Computed values

DFT (r2SCAN) predicts that ScTi5N4 (C2/m) has a magnetic moment of 0.00 μB per formula unit.
DFT (r2SCAN) gives Li2MgGeO4 (Pmn21) a magnetic moment of 0.00 μB per formula unit.
DFT (r2SCAN) gives Mg6TiO8 (Fm-3m) a magnetic moment of 0.00 μB per formula unit.
DFT (r2SCAN) predicts that CsCaCu3F12 (R-3m) has a magnetic moment of 0.00 μB per formula unit.
DFT-PBEsol gives Y2Co6Al3B (P-6m2) (remark: doubtful; another spin order may be lower) a magnetic moment of 1.11 μB per formula unit.
hybrid DFT (HSE06) predicts that YTh2TaO8 (P2/c) has a magnetic moment of 0.00 μB per formula unit.
DFT (r2SCAN) gives La2MnCuSi4 (Amm2) (remark: another spin order may be lower) a magnetic moment of 3.37 μB per formula unit.
DFT-PBE gives Zr3CrCo8 (R3m) a magnetic moment of 8.92 μB per formula unit.
DFT (r2SCAN) predicts that Ti6TaRe2 (I4/mmm) has a magnetic moment of 0.00 μB per formula unit.
r²SCAN+rVV10 predicts that Mg3Hg2S5 (I-4m2) has a magnetic moment of 0.00 μB per formula unit.
DFT-PBEsol predicts that Cr10MnCu (C2/m) (remark: another spin order may be lower) has a magnetic moment of 0.79 μB per formula unit.
r²SCAN+rVV10 gives Cu2V4O11 (C2/m) a magnetic moment of 0.00 μB per formula unit.
hybrid DFT (HSE06) gives AuMnSb (P4/nmm) (remark: not the ground state) a magnetic moment of 4.80 μB per formula unit.
DFT (r2SCAN) gives Fe2Mn (P-3m1) (remark: another spin order may be lower) a magnetic moment of 9.01 μB per formula unit.
DFT (LDA) gives In4MnPd5 (P4/mmm) (remark: not the ground state) a magnetic moment of 4.08 μB per formula unit.
r²SCAN+U predicts that CoMoF6 (R-3) (remark: the magnetic order is undecided) has a magnetic moment of 1.00 μB per formula unit.